Simulation summary

Calculations on NbNi4Al5 (space group P4/mmm) with PBEsol+DMFT yield a Sommerfeld coefficient γ of 9.58 mJ/(mol K²).